When KPbScBr$_{6}$ (space group P$\bar{3}$1c, no. 163) is calculated with r2SCAN+rVV10 shifted to the HSE06 gap, the refractive index at 589 nm (across c) is 2.01 and the refractive index at 589 nm (along c) is 1.92. We ran r2SCAN+U+rVV10 shifted to the HSE06 gap on V$_{3}$SeBr$_{7}$ (space group Cm, no. 8) and found that its refractive index at 589 nm (at 40° from a) is 2.39, its refractive index at 589 nm (at 41° from c) is 2.84 and its refractive index at 589 nm (along b) is 3.04.